According to WC, cubic perovskite cesium lead fluoride has a cell volume V of 112.3 Å³ and a number of atoms in the cell of 5.